Calculated properties

At the r2SCAN shifted to the HSE06 gap level, LiB₂PO₆ (space group C2/c, #15) shows a direct absorption onset at α = 1 μm⁻¹ of 10.04 eV, a calculated absorption edge offset above Eg of 1.15 eV, a direct absorption onset at α = 10 μm⁻¹ of 10.41 eV, an α_direct at λ = 589 nm of 0.00 per μm and a maximum theoretical PV efficiency for a 0.5-micrometer-thick absorber (direct absorption only) of 0.0 %.
At the r2SCAN shifted to the HSE06 gap level, Ga2O3 (space group Pbcn) shows a direct absorption onset at α = 1 μm⁻¹ of 4.63 eV, a calculated absorption edge offset above Eg of 0.33 eV, a direct absorption onset at α = 10 μm⁻¹ of 5.27 eV, an α_direct at λ = 589 nm of 0.00 per μm and a maximum theoretical PV efficiency for a 0.5-micrometer-thick absorber (direct absorption only) of 0.0 %.
At the r2SCAN shifted to the HSE06 gap level, FrPH4 (space group Cmcm) shows a direct absorption onset at α = 1 μm⁻¹ of 3.36 eV, a calculated absorption edge offset above Eg of 0.13 eV, a direct absorption onset at α = 10 μm⁻¹ of 3.48 eV, an α_direct at λ = 589 nm of 0.00 per μm and a maximum theoretical PV efficiency for a 0.5-micrometer-thick absorber (direct absorption only) of 1.8 %.
At the r2SCAN shifted to the HSE06 gap level, RbMgH₂F (space group P4/mmm, #123) shows a direct absorption onset at α = 1 μm⁻¹ of 5.13 eV, a calculated absorption edge offset above Eg of 1.29 eV, a direct absorption onset at α = 10 μm⁻¹ of 5.99 eV, an α_direct at λ = 589 nm of 0.00 per μm and a maximum theoretical PV efficiency for a 0.5-micrometer-thick absorber (direct absorption only) of 0.0 %.